First-principles data

Task: estimate the PBEsol result for Ba2Zn2O2SeTe [P3m1].
Answer: hole conductivity effective mass (directional harmonic mean) 0.322 m_e, Hill shear modulus 23.92 GPa, Young's modulus (Voigt–Reuss–Hill average) 62.16 GPa, elastic stiffness c11 92.78 GPa and elastic stiffness c12 47.79 GPa

Q: What does r²SCAN give for ZnAg2Mn2O6 [R-3, no. 148]?
A: The hole conductivity effective mass (directional harmonic mean) is 1.692 m_e and the highest spin moment of any atom is 2.906 μ_B.